DFT results

Formula, Space group, Theory, Remark, Result
tetragonal ZrH2, -, r2SCAN, -, cell volume V (Z = 2) 54.90 Å³
Cs2MoOI5, I4mm, PBEsol, not the ground state, unit cell volume 718.3 Å³; number of atoms in the cell 18
Cu2Ru3O8, C2/m, PBEsol, doubtful, cell volume V 275.3 Å³; number of atoms in the cell 26; volume per atom 10.59 Å³
WMoS4, P-6m2, PBE+D3(BJ), -, unit cell volume (6 atoms) 104.1 Å³
WSn2S4Se2, No. 156, r2SCAN+D3(BJ), -, unit cell volume (Z = 1) 202.7 Å³; volume per atom 22.53 Å³
CdGa2GeAs4, I-42m, HSE06, -, volume of the unit cell 385.1 Å³; number of formula units Z 2; volume per atom 24.07 Å³
YAg3PdO4, No. 129, r2SCAN, -, conventional cell volume 285.3 Å³; number of formula units Z 2
TaNbO5, No. 8, PET-MAD-S 1.6 (machine-learned potential), -, unit-cell volume (Z = 2) 242.4 Å³
LaY3Hf2Ta2N10, No. 1, HSEsol, -, unit cell volume (18 atoms) 231.7 Å³
LaPd2Si, No. 62, r2SCAN, -, unit cell volume (16 atoms) 307.2 Å³; volume per atom 19.20 Å³
DyNi5Sn, No. 194, PBE, -, conventional cell volume 399.3 Å³; number of formula units Z 4; volume per atom 14.26 Å³
ErCu3O2(SeO3)2Cl francisite, -, r2SCAN, -, cell volume 409.8 Å³; number of atoms in the cell 30
CsRbAu2F8, Imm2, r2SCAN+D3(BJ)-ATM, -, unit cell volume 424.5 Å³; number of formula units Z 2
PbS, No. 187, r2SCAN, -, conventional cell volume (Z = 3) 160.8 Å³
BaAg3Si, R3m, r2SCAN, -, unit cell volume (hexagonal axes) 358.0 Å³; number of atoms in the cell 15
InBN2, No. 156, PBE, -, conventional cell volume 42.69 Å³; number of formula units Z 1
Zr2Pt2PbSi, No. 160, PET-OMat-S (machine-learned potential), -, "unit cell volume (hexagonal axes, 18 atoms) 378.5 Å³"
Hf2GeSiTe2, No. 115, PBE, doubtful: it relaxed to a cell whose proportions differ from the given one's by over 8%, conventional cell volume (6 atoms) 139.8 Å³
La4VP2Se, No. 10, HSE06, not the ground state, cell volume 229.6 Å³; number of formula units Z 1; volume per atom 28.69 Å³
Sc4YN5, No. 71, r2SCAN+rVV10, -, unit-cell volume 239.7 Å³; number of formula units Z 2
VCl3, No. 148, r2SCAN-L, -, unit-cell volume (hexagonal axes) 560.2 Å³; number of formula units Z 6
NaSiBO4, I-4, r2SCAN+rVV10, -, volume of the conventional unit cell (14 atoms) 148.4 Å³
Sm6IO12, No. 148, r2SCAN, -, unit cell volume (hexagonal axes) 845.3 Å³; number of formula units Z 3
InAt, No. 225, HSE06, -, cell volume V 360.8 Å³; number of formula units Z 4
Pb4SeTe3, P4/mmm, rSCAN, -, volume of the unit cell 268.0 Å³; number of atoms in the cell 8
LiCrSe2, No. 58, r2SCAN, -, conventional cell volume (8 atoms) 141.3 Å³
Zn2SnTe2Se2, No. 3, PBEsol, -, unit cell volume (Z = 1) 195.2 Å³
ThRhAl, P-62m, SevenNet-0 (machine-learned potential), -, volume of the unit cell 187.0 Å³; number of formula units Z 3
NiFeHfO5, No. 2, r2SCAN+U, -, unit cell volume (64 atoms) 666.2 Å³; volume per atom 10.41 Å³
Ga2AlPAs2, No. 8, GFN1-xTB (tight binding), -, cell volume 272.6 Å³; number of formula units Z 2
MoPd7Rh, No. 42, r2SCAN, -, volume of the unit cell (Z = 4) 531.4 Å³
Li2CN2, No. 139, PBEsol, -, unit cell volume (Z = 2) 116.5 Å³